Simulation summary

| Compound | Space group | Theory | Orbital contribution to the Mn magnetic moment with spins oriented along the a axis [μB] |
|---|---|---|---|
| Ir₅Mn | Amm2 | r2SCAN with spin–orbit coupling | 0.088 |